Formula & Space group & Method & Result \\
\hline
Ba$_6$SrCa$_8$ & R-3, #148 & r2SCAN & modulus of rigidity 4.8 GPa; elastic modulus (E) 12.6 GPa; transverse contraction ratio 0.32; crystallographic density D$_x$ 2.59 g/cc; modulus of hydrostatic compression 11.7 GPa; universal anisotropy index A^U 3.8 \\
WRhPt & Imm2, #44 & r2SCAN & modulus of rigidity 153 GPa; elastic modulus (E) 394 GPa; transverse contraction ratio 0.29; crystallographic density D$_x$ 18.1 g/cc; modulus of hydrostatic compression 312 GPa; universal anisotropy index A^U 0.71 \\
Ba$_3$Sb$_2$Se$_7$ & C2/c, #15 & r²SCAN+rVV10 & modulus of rigidity 16.1 GPa; elastic modulus (E) 39.7 GPa; transverse contraction ratio 0.23; crystallographic density D$_x$ 5.21 g/cc; modulus of hydrostatic compression 24.7 GPa; universal anisotropy index A^U 0.36 \\
Sr2Au2Al & C2/m & r2SCAN & modulus of rigidity 13.6 GPa; elastic modulus (E) 36.7 GPa; transverse contraction ratio 0.35; crystallographic density D$_x$ 7.42 g/cc; modulus of hydrostatic compression 39.6 GPa; universal anisotropy index A^U 1.7 \\
NaCo2F5 & Cmcm & r²SCAN+U & modulus of rigidity 23.3 GPa; elastic modulus (E) 63.3 GPa; transverse contraction ratio 0.36; crystallographic density D$_x$ 3.82 g/cc; modulus of hydrostatic compression 73.5 GPa; universal anisotropy index A^U 0.54 \\
AlCrGeO6 & P42nm & r²SCAN+U & modulus of rigidity 140 GPa; elastic modulus (E) 352 GPa; transverse contraction ratio 0.26; crystallographic density D$_x$ 4.99 g/cc; modulus of hydrostatic compression 238 GPa; universal anisotropy index A^U 1.0 \\
SrPtGeSi & Cmcm & r2SCAN & modulus of rigidity 42.2 GPa; elastic modulus (E) 109 GPa; transverse contraction ratio 0.30; crystallographic density D$_x$ 7.68 g/cc; modulus of hydrostatic compression 89.7 GPa; universal anisotropy index A^U 0.15 \\
AgCuZnGeTe$_4$ & I-4, #82 & r²SCAN+rVV10 & modulus of rigidity 20.3 GPa; elastic modulus (E) 53.9 GPa; transverse contraction ratio 0.33; crystallographic density D$_x$ 6.00 g/cc; modulus of hydrostatic compression 52.8 GPa; universal anisotropy index A^U 0.75 \\
SrTiSiO$_5$ & C2/c, #15 & r2SCAN & modulus of rigidity 60.6 GPa; elastic modulus (E) 159 GPa; transverse contraction ratio 0.31; crystallographic density D$_x$ 4.15 g/cc; modulus of hydrostatic compression 137 GPa; universal anisotropy index A^U 3.7 \\
Zr$_{15}$VSi$_{16}$ & Cm, #8 & PBEsol & modulus of rigidity 100 GPa; elastic modulus (E) 245 GPa \\
MgZrPd & P-62m, #189 & r2SCAN & modulus of rigidity 24.5 GPa; elastic modulus (E) 68.3 GPa; transverse contraction ratio 0.40; crystallographic density D$_x$ 6.47 g/cc; modulus of hydrostatic compression 108 GPa; universal anisotropy index A^U 2.3 \\
TaFeRhZn & F-43m & r2SCAN & modulus of rigidity 73.1 GPa; elastic modulus (E) 183 GPa; transverse contraction ratio 0.25; crystallographic density D$_x$ 12.1 g/cc; universal anisotropy index A^U 1.7 \\